| crystal | space group | method | electronic heat capacity coefficient γ [mJ/(mol K²)] |
|---|---|---|---|
| ZrCoSi | P6$_3$mc, No. 186 | PBEsol+DMFT | 7.026 |